At the r2SCAN meta-GGA level, CuMg(SeO3)2 in C2/m shows a C46 of 13.6 GPa.
At the r2SCAN meta-GGA level, ZrTaO4 in I41md shows an E_hull of 114 meV per atom, a crystal binding energy relative to isolated atoms of 7.37 eV per atom, a D_calc of 7.55 g cm⁻³ and a formation energy per atom including spin-orbit coupling of -3.201 eV per atom.
According to r2SCAN meta-GGA, As1 Hf1 Ni2 in P6_3/mmc has an As 4p electron count per atom (filled states) of 3.9 and a barycentre of the filled part of the As 4p band referenced to the Fermi energy of -4.97 eV.
According to strained cells' levels (r2SCAN, without spin-orbit coupling), ordered Hg0.2Zn0.8Se in R3m has a deformation potential constant for holes of 3.1 eV.
According to r2SCAN+rVV10, YAlS3 in Ama2 has a computed E_g (direct) of 2.68 eV.
According to r2SCAN+U, La3 Mo2 O10 in P1 has a magnetisation μ_0M of 0.054 T.
According to r2SCAN + spin-orbit coupling, ordered GaSe0.75S0.25 in P6_3mc has an intrinsic σ/τ along the a axis at 900 K of 0.00056 ×10¹⁸ per Ω m s.
According to r2SCAN+rVV10, an Au1 Sc1 Se2(01-15) slab in R-3m has a surface energy of 0.51 J m-2.